Simulation summary

compound  space group  functional  conventional cell volume [Å³]  number of atoms in the cell
Al8Ni4Sc  I4/mmm  r2SCAN meta-GGA  358.0  26